DFT results

| Formula | Space group | Theory | Result |
|---|---|---|---|
| La3YMg4 | P4/mmm | DFT (r2SCAN) | cell volume 243.8 Å³; number of atoms in the cell 8; volume per atom 30.48 Å³ |
| orthorhombic Cu$_{2}$MgSiSe$_{4}$ | No. 31 | DFT (r2SCAN) | unit cell volume 350.6 Å³; number of formula units Z 2 |
| MnPdGe2 | P21/m | DFT (r2SCAN) | volume of the conventional unit cell 125.5 Å³; number of atoms in the cell 8 |
| GdPt2Be | Pnma | DFT (r2SCAN) | unit cell volume 261.9 Å³; number of atoms in the cell 16; volume per atom 16.37 Å³ |